First-principles data

With r2SCAN+SOC, we obtain for VPdPt in Fmm2 (remark: doubtful: it includes the strain energy of another functional's geometry) a relative energy vs. Pmmm ordering of -7.134 meV per atom.